Ni₇SbAs₂ [P6₃cm, No. 185], element: Sb by r2SCAN+rVV10, harmonic, at constant volume → harmonic vibrational heat capacity at 298 K calculated with r2SCAN 234 J/(mol K)
ThCr2Si2-type BaRh₂As₂ by DFT-r2SCAN → lattice vibrational entropy at 50 K 25.0 J/(mol K), lattice vibrational entropy at 100 K 70.0 J/(mol K), lattice vibrational entropy at 200 K 140.0 J/(mol K), lattice vibrational entropy at 298 K 186.0 J/(mol K), lattice vibrational entropy at 600 K 271.0 J/(mol K), lattice vibrational entropy at 1000 K 334.0 J/(mol K)
Ta₃NbMo₂ [P4/mmm, No. 123] by PBEsol+DMFT → γ 15.528 mJ/(mol K²)
Y₂ScZnO [P4/mmm, No. 123] by DFT-r2SCAN → energy above the convex hull 56 meV atom⁻¹, crystal binding energy relative to isolated atoms 4.74 eV/atom, density of states at the Fermi energy 0.44 per eV per atom, bare electronic specific heat coefficient γ 5.20 mJ/(mol K²), mass density 5.20 g/cm3
Ta2Co [I4/mcm], -0.8% uniaxial strain along [001] by PBEsol+DMFT → γ 5.751 mJ/(mol K²)
YCrIn₅ [P4/mmm, No. 123] by DFT-r2SCAN → crystal binding energy relative to isolated atoms 3.09 eV/atom, density of states at the Fermi energy 0.37 per eV per atom, bare electronic specific heat coefficient γ 6.09 mJ/(mol K²), mass density 7.10 g/cm3
BaAg2P2 [I4/mmm] by DFT-r2SCAN → energy above the convex hull 66 meV atom⁻¹, crystal binding energy relative to isolated atoms 3.44 eV/atom, density of states at the Fermi energy 0.14 per eV per atom, bare electronic specific heat coefficient γ 1.70 mJ/(mol K²), mass density 6.45 g/cm3
ZrNi₁₅Si₄ [P4/mmm, No. 123] by DFT-r2SCAN → energy above the convex hull 30 meV atom⁻¹, crystal binding energy relative to isolated atoms 5.12 eV/atom, density of states at the Fermi energy 0.46 per eV per atom, bare electronic specific heat coefficient γ 21.8 mJ/(mol K²), mass density 8.27 g/cm3
Th₂Ga [I4/mcm, No. 140] by DFT-r2SCAN → energy above the convex hull 0.0 meV atom⁻¹, crystal binding energy relative to isolated atoms 5.32 eV/atom, density of states at the Fermi energy 0.88 per eV per atom, bare electronic specific heat coefficient γ 6.21 mJ/(mol K²), mass density 10.65 g/cm3, formation energy per atom including spin-orbit coupling -0.425 eV/atom
Ti₄ZnAlO₂ [P-6m2, No. 187] by DFT-r2SCAN → energy above the convex hull 116 meV atom⁻¹, crystal binding energy relative to isolated atoms 5.19 eV/atom, density of states at the Fermi energy 0.36 per eV per atom, bare electronic specific heat coefficient γ 6.80 mJ/(mol K²), mass density 5.11 g/cm3
Mg3ZnO4 [Cm] by DFT-r2SCAN → lattice vibrational entropy at 50 K 5.6 J/(mol K), lattice vibrational entropy at 100 K 25.6 J/(mol K), lattice vibrational entropy at 200 K 80.0 J/(mol K), lattice vibrational entropy at 298 K 132.0 J/(mol K), lattice vibrational entropy at 600 K 249.6 J/(mol K), lattice vibrational entropy at 1000 K 346.4 J/(mol K)
SrHI [P4/nmm, No. 129] by r2SCAN+rVV10 → lattice vibrational entropy at 50 K 18.6 J/(mol K), lattice vibrational entropy at 100 K 44.1 J/(mol K), lattice vibrational entropy at 200 K 76.2 J/(mol K), lattice vibrational entropy at 298 K 97.5 J/(mol K), lattice vibrational entropy at 600 K 141.0 J/(mol K), lattice vibrational entropy at 1000 K 177.0 J/(mol K)
MgZr₂Ir₂ [Immm, No. 71] by DFT-r2SCAN → energy above the convex hull 50 meV atom⁻¹, crystal binding energy relative to isolated atoms 6.22 eV/atom, density of states at the Fermi energy 0.72 per eV per atom, bare electronic specific heat coefficient γ 8.50 mJ/(mol K²), mass density 10.58 g/cm3, formation energy per atom including spin-orbit coupling -0.747 eV/atom
Sc₄NiRh₃ [P4/mmm, No. 123] by DFT-r2SCAN → energy above the convex hull 7 meV atom⁻¹, crystal binding energy relative to isolated atoms 5.55 eV/atom, density of states at the Fermi energy 0.48 per eV per atom, bare electronic specific heat coefficient γ 9.12 mJ/(mol K²), mass density 6.96 g/cm3
CsAs4O6I [P6/mmm] by r2SCAN+rVV10 → C_v(50 K) 77 J/(mol K), C_v(100 K) 137 J/(mol K), C_v(200 K) 202 J/(mol K), C_v(298 K) 239 J/(mol K), C_v(600 K) 280 J/(mol K), C_v(1000 K) 292 J/(mol K)
Sr₂In₄Ga₃Al [P-4m2, No. 115] by DFT-r2SCAN → energy above the convex hull 46 meV atom⁻¹, crystal binding energy relative to isolated atoms 2.92 eV/atom, density of states at the Fermi energy 0.19 per eV per atom, bare electronic specific heat coefficient γ 4.5 mJ/(mol K²), mass density 5.77 g/cm3
NiPt₃Se₄ [Fmmm, No. 69] by PBEsol+DMFT → γ 19.128 mJ/(mol K²)
langasite-type Ba₃Ga₂Ge₄O₁₄ by DFT-r2SCAN → lattice vibrational entropy at 50 K 39 J/(mol K), lattice vibrational entropy at 100 K 133 J/(mol K), lattice vibrational entropy at 200 K 324 J/(mol K), lattice vibrational entropy at 298 K 481 J/(mol K), lattice vibrational entropy at 600 K 823 J/(mol K), lattice vibrational entropy at 1000 K 1099 J/(mol K)
Ba5Ga2Ge [I4/mcm] by DFT-r2SCAN → energy above the convex hull 32 meV atom⁻¹, crystal binding energy relative to isolated atoms 2.93 eV/atom, density of states at the Fermi energy 0.47 per eV per atom, bare electronic specific heat coefficient γ 8.88 mJ/(mol K²), mass density 4.77 g/cm3
Pd₂Pt₉Ag [P4/mmm, No. 123] by DFT-r2SCAN → energy above the convex hull 17 meV atom⁻¹, crystal binding energy relative to isolated atoms 5.20 eV/atom, density of states at the Fermi energy 1.41 per eV per atom, bare electronic specific heat coefficient γ 40.0 mJ/(mol K²), mass density 18.77 g/cm3, formation energy per atom including spin-orbit coupling -0.015 eV/atom
Gd₂Sc₂Ge₂O [I4/mmm, No. 139] by DFT-r2SCAN → energy above the convex hull 0.0 meV atom⁻¹, crystal binding energy relative to isolated atoms 5.47 eV/atom, density of states at the Fermi energy 0.27 per eV per atom, bare electronic specific heat coefficient γ 4.55 mJ/(mol K²), mass density 6.66 g/cm3
Ag2Cr2GeS6 [C2/m] by DFT-r2SCAN → C_v(50 K) 62 J/(mol K), C_v(100 K) 132 J/(mol K), C_v(200 K) 216 J/(mol K), C_v(298 K) 244 J/(mol K), C_v(600 K) 266 J/(mol K), C_v(1000 K) 272 J/(mol K)
Zr₂TiPd₄Sb₄ [I-42m, No. 121] by DFT-r2SCAN → lattice vibrational entropy at 50 K 38 J/(mol K), lattice vibrational entropy at 100 K 132 J/(mol K), lattice vibrational entropy at 200 K 284 J/(mol K), lattice vibrational entropy at 298 K 386 J/(mol K), lattice vibrational entropy at 600 K 573 J/(mol K), lattice vibrational entropy at 1000 K 712 J/(mol K)
Bi11Sb [Cm] by r2SCAN+rVV10 → energy above the convex hull 4 meV atom⁻¹, crystal binding energy relative to isolated atoms 2.57 eV/atom, density of states at the Fermi energy 0.06 per eV per atom, bare electronic specific heat coefficient γ 1.6 mJ/(mol K²), mass density 9.54 g/cm3, formation energy per atom including spin-orbit coupling 0.006 eV/atom
Ca₂Fe₂Ni₁₅ [R-3m, No. 166] by DFT-r2SCAN → energy above the convex hull 38 meV atom⁻¹, crystal binding energy relative to isolated atoms 4.45 eV/atom, density of states at the Fermi energy 0.86 per eV per atom, bare electronic specific heat coefficient γ 38.6 mJ/(mol K²), mass density 7.50 g/cm3
Co₅Pt₄ [I4/mmm, No. 139] by PBEsol+DMFT → γ 188.46 mJ/(mol K²)
LiScGeO4 [Pnma], element: Li by r2SCAN+U, harmonic → first phononic bandgap edge ratio f_upper/f_lower from r2SCAN+U (1 when there is no gap) 1.09, E_ZPE (r²SCAN+U) 71.4 meV atom⁻¹, vibrational entropy at 298 K (r2SCAN+U) 124.6 J/(mol K), average vibrational frequency of Li atoms (r2SCAN+U) 294 cm-1, r2SCAN+U mean force constant of Li 41 N/m, one-dimensional root-mean-square displacement of lithium at 0 K from r2SCAN+U 0.103 Å
Nb₄Mo₃Ru [Pmmm, No. 47] by PBEsol+DMFT → γ 12.872 mJ/(mol K²)
BaAu₄Sb₄ [P4₂/n, No. 86] by r2SCAN+rVV10 → energy above the convex hull 108 meV atom⁻¹, crystal binding energy relative to isolated atoms 3.47 eV/atom, density of states at the Fermi energy 0.30 per eV per atom, bare electronic specific heat coefficient γ 6.30 mJ/(mol K²), mass density 9.80 g/cm3, formation energy per atom including spin-orbit coupling -0.280 eV/atom
MgRh4CoGa2 [P4/mmm], +2.4% shear strain between [001] and [110] by PBEsol+DMFT → γ 4.064 mJ/(mol K²)
ScCoPtAg [Pmmm] by PBEsol+DMFT → γ 39.184 mJ/(mol K²)
Hf₅Pd₃ [P4/mmm, No. 123] by DFT-r2SCAN → energy above the convex hull 30 meV atom⁻¹, crystal binding energy relative to isolated atoms 6.04 eV/atom, density of states at the Fermi energy 0.73 per eV per atom, bare electronic specific heat coefficient γ 13.84 mJ/(mol K²), mass density 13.18 g/cm3, formation energy per atom including spin-orbit coupling -0.529 eV/atom